| Crystal | Functional | Remark | Relative energy vs. the wurtzite polymorph [meV/atom] |
|---|---|---|---|
| B1 cadmium sulfide | LDA (VWN) | doubtful: it includes the strain energy of another functional's geometry | 71.80 |